| crystal | symmetry | functional | undoped conductivity over relaxation time (a, 600 K) [×10¹⁸ per Ω m s] | undoped conductivity over relaxation time (a, 900 K) [×10¹⁸ per Ω m s] | undoped conductivity over relaxation time (b, 600 K) [×10¹⁸ per Ω m s] | undoped conductivity over relaxation time (b, 900 K) [×10¹⁸ per Ω m s] | undoped conductivity over relaxation time (c, 600 K) [×10¹⁸ per Ω m s] | undoped conductivity over relaxation time (c, 900 K) [×10¹⁸ per Ω m s] |
|---|---|---|---|---|---|---|---|---|
| Cd4Te3S | Pmm2 | HSE06 with spin–orbit coupling | 4.8e-05 | 0.0038 | 3.3e-05 | 0.0027 | 3.8e-05 | 0.0031 |